DFT results

Task: estimate the PBE result for MnP-type AsRh.
Answer: unit cell volume 127.4 Å³ and number of atoms in the cell 8

Task: estimate the r2SCANh result for AlGa2PTe3 [Cm].
Answer: unit cell volume 389.0 Å³ and number of formula units Z 2

Task: estimate the EAM (force field) result for AgPd6Pt [Fm-3m].
Answer: unit cell volume (32 atoms) 475.7 Å³ and volume per atom 14.87 Å³

Q: What does PET-OMat-S (machine-learned potential) give for Cu3NiPdSc [R3m]?
A: The unit cell volume (hexagonal axes, Z = 3) is 243.4 Å³.

Q: What does r2SCAN give for LiNi8Si8Te8 [R-3m]?
A: The unit cell volume (hexagonal axes) is 1390 Å³ and the number of atoms in the cell is 75.

Task: estimate the r2SCAN result for Ni6OsPt8Zn [I4/mmm].
Answer: unit cell volume (Z = 2) 430.4 Å³

Task: estimate the r2SCAN result for CdHg4S2Se3 [I-4m2].
Answer: unit cell volume 561.5 Å³, number of formula units Z 2 and volume per atom 28.08 Å³

Task: estimate the HSE06 result for Cu3Mg2Ni [P-3m1].
Answer: unit cell volume 85.29 Å³ and number of atoms in the cell 6

Q: What does r2SCAN give for Mg2NSc2 [P-3m1]?
A: The unit cell volume (Z = 1) is 93.70 Å³.

Task: estimate the r2SCAN+rVV10 result for Ac3SnN [Pm-3m].
Answer: unit cell volume 149.0 Å³, number of atoms in the cell 5 and volume per atom 29.81 Å³

Q: What does r2SCAN give for O7PbWY2 [Cmcm]?
A: The unit cell volume (Z = 4) is 613.8 Å³ and the volume per atom is 13.95 Å³.

Task: estimate the r2SCAN result for Br6Na3Y [P2_1/c].
Answer: unit cell volume (Z = 2) 592.0 Å³

Task: estimate the WC result for AgRe2 [Fmmm].
Answer: unit cell volume 187.1 Å³ and number of formula units Z 4

Q: What does r2SCAN give for AlFe3HfNb [R3m]?
A: The unit cell volume (hexagonal axes) is 258.3 Å³ and the number of formula units Z is 3.

Task: estimate the r2SCAN result for CrIn5Mg [P4/mmm].
Answer: unit cell volume 166.5 Å³, number of atoms in the cell 7 and volume per atom 23.79 Å³

Q: What does MACE-MPA-0 (machine-learned potential) give for CoMoNiSi6 [Imm2]?
A: The unit cell volume is 246.7 Å³, the number of formula units Z is 2 and the volume per atom is 13.71 Å³.

Q: What does r2SCAN give for Na2SiN2 [Ibam]?
A: The unit cell volume (Z = 4) is 247.8 Å³.

Task: estimate the PET-OMAD-S (machine-learned potential) result for BiInO4 [P2/c].
Answer: unit cell volume 157.2 Å³ and number of formula units Z 2

Q: What does r2SCAN give for Co3PdPt12 [P4/mmm]?
A: The unit cell volume (Z = 1) is 234.6 Å³ and the volume per atom is 14.66 Å³.

Task: estimate the PBE result for Fe2Sb2Sm [I4/mmm].
Answer: unit cell volume 217.2 Å³ and number of atoms in the cell 10

Task: estimate the MACE-MPA-0 (machine-learned potential) result for MoNW [P2/m].
Answer: unit cell volume (6 atoms) 71.62 Å³ and volume per atom 11.94 Å³

Task: estimate the r2SCAN result for LiTiRuSb [F-43m].
Answer: unit cell volume (Z = 4) 243.0 Å³ and volume per atom 15.19 Å³

Q: What does r2SCAN give for SrMnSi [P4/nmm]?
A: The unit cell volume is 140.8 Å³ and the number of atoms in the cell is 6.

Q: What does r2SCAN+rVV10 give for As8GdIn23Se24 [Cm]?
A: The unit cell volume (112 atoms) is 3283 Å³.

Q: What does LDA give for As4GeMg2Si [I-4]?
A: The unit cell volume is 372.8 Å³ and the number of formula units Z is 2.

Q: What does PBE+D3(BJ) give for NbS4V [P-6m2]?
A: The unit cell volume is 105.6 Å³ and the number of atoms in the cell is 6.

Q: What does PBEsol give for PbS [Pm-3m]?
A: The unit cell volume is 45.86 Å³, the number of atoms in the cell is 2 and the volume per atom is 22.93 Å³.

Task: estimate the GFN1-xTB (tight binding) result for Mo2SSe7W2 [Pm].
Answer: unit cell volume 228.7 Å³, number of atoms in the cell 12 and volume per atom 19.06 Å³

Q: What does MACE-MPA-0 (machine-learned potential) give for I6KMnSb [P312]?
A: The unit cell volume (9 atoms) is 406.6 Å³.

Q: What does PET-OMat-S (machine-learned potential) give for BIn3P4 [P-43m]?
A: The unit cell volume is 175.1 Å³ and the number of atoms in the cell is 8.

Q: What does r2SCANh give for AcFO31Rb32Ti7 [P1]?
A: The unit cell volume is 1572 Å³ and the number of formula units Z is 1.

Q: What does r2SCAN give for N12Sr3W5 [I4_132]?
A: The unit cell volume is 2238 Å³, the number of formula units Z is 8 and the volume per atom is 13.99 Å³.